r²SCAN predicts that the (111) surface of UNi4Cu (#216) has a surface energy of 2.1 J/m².
r²SCAN gives Pt3Sn5 (#87) a net moment of 0.0 μB per atom.
r²SCAN gives Zr3C (#182) a shear modulus (Hill average) of 59.70 GPa, a Young's modulus (Hill average) of 155.0 GPa, an elastic constant C11 of 214.3 GPa, an elastic constant C12 of 88.70 GPa, an elastic constant C13 of 81.40 GPa and an elastic constant C33 of 219.0 GPa.
r²SCAN+rVV10 gives Rb2PbThSe4 (#10) (remark: without LO-TO splitting) a top optical phonon of 172 cm⁻¹.
r²SCAN+rVV10 gives CdBrCl (#160) a layer spacing in the crystal of 6.05 Å and a shortest contact between layers of 3.80 Å.
r²SCAN gives antiperovskite Ce3AlN (Pm-3m) a states at the Fermi level per eV per atom of its element (Ce 5d) of 0.42, a states at the Fermi level per eV per atom of its element (Ce 4f) of 1.41, a states at the Fermi level per eV per atom of its element (Al 3p) of 0.20 and a states at the Fermi level per eV per atom of its element (N 2p) of 0.011.
r²SCAN+rVV10 gives BaHgUBr6 (P-31c) a nearest neighbours (U–Br) of 2.79 Å, a nearest neighbours (Ba–Br) of 3.23 Å and a nearest neighbours (Hg–Br) of 3.51 Å.
r²SCAN+rVV10 predicts that rhombohedral PtTe(0001)/rhombohedral Bi(0001) has a work of separation of 0.436 J/m², a shortest distance across of 3.37 Å and a contact potential of 0.624 eV.
r²SCAN gives Na2BeF4 (sodium tetrafluoroberyllate) (#14) (for T = 300 K) a median free path (heat carriers) of 9.1 nm, a median speed (heat carriers) of 2.5 km/s and a median lifetime (heat carriers) of 2.8 ps.
r²SCAN gives Rh5SnP (P4/mmm) a mean interband ε2 from 800 to 2500 nm of 50.
r²SCAN with HSE06 band edges gives H_{i} in Sc2TeO6 (scandium tellurate) (#136) (under the most favorable growth conditions for the defect) a formation energy with Fermi level in mid gap of 0.54 eV.
r²SCAN gives the 119Sn Mössbauer spectrum of Ni3InSnSe2 (#166) an isomer shift against CaSnO3 or SnO2 (Sn) of 2.46 mm/s, a quadrupole splitting (Sn) of -3.03 mm/s, a field gradient Vzz (Sn) of 36.5 ×10²¹ V/m² and a field gradient's asymmetry (Sn) of 0.00.
r²SCAN predicts that Ni8Ge2As (#12) has an electrons per atom (filled shells, Ni 3d) of 8.9, a band centre from the Fermi level (filled shells, Ni 3d) of -1.89 eV, an electrons per atom (filled shells, Ge 4s) of 1.5, a band centre from the Fermi level (filled shells, Ge 4s) of -10.08 eV, an electrons per atom (filled shells, Ge 4p) of 3.2 and a band centre from the Fermi level (filled shells, Ge 4p) of -4.66 eV.
r²SCAN+rVV10 gives BaNiSb2 (Fmm2) an absorption of a small sphere in water (400 to 700 nm) of 21 μm²/μm³ and an absorption of a small sphere in water (700 to 1350 nm) of 5.2 μm²/μm³.
r²SCAN predicts that Ca2NbIr4Ge3 (#115) has an absorption of a small sphere in water (400 to 700 nm) of 13 μm²/μm³ and an absorption of a small sphere in water (700 to 1350 nm) of 4.8 μm²/μm³.
r²SCAN+rVV10 predicts that C4H6CuO5 (#31) has a hole mass within layers of 13 m_e, a hole density of states mass of 11 m_e, an effective density of valence states at 300 K of 8.6e+20 per cm³, a distance to the next valence band of its spin of 0.00 eV and a distance to the valence top of the other spin of 0.05 eV.
r²SCAN with HSE06 band edges gives O_{i} in Sr2CaO3 (#164) (under the most favorable growth conditions for the defect) a formation energy with Fermi level in mid gap of 1.87 eV.
r²SCAN predicts that the (100) surface of Sn23O44 (C2/m) has a surface energy of 0.1 J/m².
WC gives CsIBr6 (#12) a volume of 40 Å³ per atom.
r²SCAN+rVV10 predicts that SiC(111)B [F-43m]/cubic ZrO2(111) has a work of separation of 2.63 J/m², a shortest distance across of 1.95 Å and an interface dipole of 1.83 eV.
r²SCAN+rVV10 predicts that Na2OsCl6 (#148) has a lattice constant a of 6.672 Å, a density of 3.533 g/cm³, a mean distance to the nearest neighbour of 2.438 Å, a shortest distance from Os to its first shell of neighbours of 2.344 Å and a longest distance from Os to its first shell of neighbours of 2.344 Å.
TPSSh gives In2TiF6 (#12) a theoretical band gap of 2.0 eV.
r²SCAN, against HSE06's band edges predicts that Co on Sn's site in SnS2 (Fd-3m) has a defect's acceptor level, above the valence-band top of 0.96 eV and a defect's deepest level, from the nearer band edge of 0.96 eV.
r²SCAN gives Y4CuPSe2 (#10) an interband ε2 (3 eV) of 7.8 and an interband ε2 (5 eV) of 7.0.